{"compound": "ZnCo4S8", "space_group": "F-43m", "method": "r²SCAN", "shortest Co–S bond length [Å]": 2.23, "shortest Zn–S bond length [Å]": 2.28}
{"compound": "CrCoGe", "space_group": "P6_3/mmc", "method": "r²SCAN", "shortest Co–Ge bond length [Å]": 2.36, "Cr–Cr nearest-neighbor distance [Å]": 2.58}
{"compound": "PrAuSn", "space_group": "P63mc", "method": "r²SCAN", "shortest Au–Sn bond length [Å]": 2.83, "shortest Pr–Au bond length [Å]": 3.11}
{"compound": "Na3UCl7", "space_group": "P1", "method": "r2SCAN+U", "shortest U–Cl bond length [Å]": 2.64, "shortest Na–Cl bond length [Å]": 2.73}
{"compound": "RbCuCoBr5", "space_group": "C2/c", "method": "r2SCAN+U+rVV10", "shortest Co–Br bond length [Å]": 2.40, "shortest Cu–Br bond length [Å]": 2.41, "shortest Rb–Br bond length [Å]": 3.40}
{"compound": "Np4Ru7Ge6", "space_group": "Im-3m", "method": "r²SCAN", "shortest Ru–Ge bond length [Å]": 2.59, "shortest Np–Ru bond length [Å]": 2.94}
{"compound": "VNi9In2", "space_group": "P4/mmm", "method": "r²SCAN", "Ni–Ni nearest-neighbor distance [Å]": 2.45, "shortest V–Ni bond length [Å]": 2.45, "shortest Ni–In bond length [Å]": 2.57}
{"compound": "Ba2In4GaAl3", "space_group": "P-4m2", "method": "r²SCAN", "shortest In–Al bond length [Å]": 2.74, "shortest In–Ga bond length [Å]": 2.83, "shortest Ba–In bond length [Å]": 3.65}
{"compound": "CHKN4O", "space_group": "P2_1/c", "method": "r2SCAN+rVV10", "shortest N–H bond length [Å]": 1.05, "shortest C–O bond length [Å]": 1.26, "N–N nearest-neighbor distance [Å]": 1.30, "shortest K–O bond length [Å]": 2.69}
{"compound": "Sc2RuCuGa4", "space_group": "Amm2", "method": "r²SCAN", "shortest Cu–Ga bond length [Å]": 2.49, "shortest Ru–Ga bond length [Å]": 2.54, "shortest Sc–Ru bond length [Å]": 2.76, "shortest Sc–Cu bond length [Å]": 2.79}
{"compound": "YNi4Ga2Al", "space_group": "R-3m", "method": "r²SCAN", "shortest Ni–Al bond length [Å]": 2.29, "shortest Ni–Ga bond length [Å]": 2.37, "shortest Y–Ni bond length [Å]": 2.92}
{"compound": "K2PbPuBr8", "space_group": "P2/m", "method": "r2SCAN+rVV10", "shortest Pu–Br bond length [Å]": 2.73, "shortest Pb–Br bond length [Å]": 2.90, "shortest K–Br bond length [Å]": 3.11}
{"compound": "C8H6ClF3N2O4", "space_group": "P-1", "method": "r2SCAN+rVV10", "shortest H–N bond length [Å]": 1.03, "shortest C–H bond length [Å]": 1.08, "shortest C–N bond length [Å]": 1.32, "shortest C–F bond length [Å]": 1.33, "shortest O–Cl bond length [Å]": 1.44}
{"compound": "Ba3Rh", "space_group": "C2/m", "method": "r2SCAN+rVV10", "shortest Ba–Rh bond length [Å]": 3.02}
{"compound": "Ba2Ga3Al", "space_group": "Cm", "method": "r²SCAN", "shortest Ga–Al bond length [Å]": 2.75, "Ga–Ga nearest-neighbor distance [Å]": 2.78, "shortest Ba–Ga bond length [Å]": 3.29}
{"compound": "La3Co2Zn2", "space_group": "C2/m", "method": "r²SCAN", "Co–Co nearest-neighbor distance [Å]": 2.25, "shortest Co–Zn bond length [Å]": 2.61, "shortest La–Co bond length [Å]": 2.94}